r²SCAN gives Ca2Mg3Ga2 (C2/m) an intensity reflection coefficient at 450 nm of 62 %, an intensity reflection coefficient at 550 nm of 68 %, an intensity reflection coefficient at 633 nm of 69 % and an intensity reflection coefficient at 650 nm of 69 %. r²SCAN predicts that Y$_4$InN$_3$ (yttrium indium nitride) (P6$_3$/mmc, hexagonal) has an intensity reflection coefficient at 450 nm of 24 %, an intensity reflection coefficient at 550 nm of 32 %, an intensity reflection coefficient at 633 nm of 38 % and an intensity reflection coefficient at 650 nm of 39 %. r²SCAN gives Ti$_2$Mo$_2$C$_3$ (titanium molybdenum carbide) (C2/m, monoclinic) an intensity reflection coefficient at 450 nm of 49 %, an intensity reflection coefficient at 550 nm of 53 %, an intensity reflection coefficient at 633 nm of 53 % and an intensity reflection coefficient at 650 nm of 53 %. r²SCAN gives CaNi4Sn2 (I4/mcm) an intensity reflection coefficient at 450 nm of 38 %, an intensity reflection coefficient at 550 nm of 39 %, an intensity reflection coefficient at 633 nm of 44 % and an intensity reflection coefficient at 650 nm of 47 %. r²SCAN gives the Ta-Ru-Rh-Ir compound TaRuRhIr (Pmmm, orthorhombic) an intensity reflection coefficient at 450 nm of 62 %, an intensity reflection coefficient at 550 nm of 58 %, an intensity reflection coefficient at 633 nm of 54 % and an intensity reflection coefficient at 650 nm of 53 %. r²SCAN+rVV10 gives NaCl-type LaSe an intensity reflection coefficient at 450 nm of 18 %, an intensity reflection coefficient at 550 nm of 23 %, an intensity reflection coefficient at 633 nm of 37 % and an intensity reflection coefficient at 650 nm of 44 %. r²SCAN gives the La-In compound LaIn$_2$ (P6/mmm, hexagonal) an intensity reflection coefficient at 450 nm of 51 %, an intensity reflection coefficient at 550 nm of 55 %, an intensity reflection coefficient at 633 nm of 60 % and an intensity reflection coefficient at 650 nm of 60 %. r²SCAN predicts that Sr$_3$Ga$_2$Ge$_4$ (strontium gallium germanide) (C2/m, monoclinic) has an intensity reflection coefficient at 450 nm of 51 %, an intensity reflection coefficient at 550 nm of 49 %, an intensity reflection coefficient at 633 nm of 48 % and an intensity reflection coefficient at 650 nm of 48 %. r²SCAN predicts that the V-W-Ru compound VWRu$_2$ (P4/mmm, tetragonal) has an intensity reflection coefficient at 450 nm of 62 %, an intensity reflection coefficient at 550 nm of 63 %, an intensity reflection coefficient at 633 nm of 62 % and an intensity reflection coefficient at 650 nm of 63 %. r²SCAN predicts that the Mg-Pd-Al compound Mg$_2$Pd$_3$Al$_2$ (R$\bar{3}$m, rhombohedral) has an intensity reflection coefficient at 450 nm of 57 %, an intensity reflection coefficient at 550 nm of 67 %, an intensity reflection coefficient at 633 nm of 74 % and an intensity reflection coefficient at 650 nm of 74 %. r²SCAN gives YCu$_2$Sb$_2$ (yttrium copper antimonide) (Cmcm, orthorhombic) an intensity reflection coefficient at 450 nm of 47 %, an intensity reflection coefficient at 550 nm of 52 %, an intensity reflection coefficient at 633 nm of 49 % and an intensity reflection coefficient at 650 nm of 48 %. r²SCAN gives Ca2Co2Rh3B4 (Fmmm) an intensity reflection coefficient at 450 nm of 47 %, an intensity reflection coefficient at 550 nm of 49 %, an intensity reflection coefficient at 633 nm of 52 % and an intensity reflection coefficient at 650 nm of 52 %.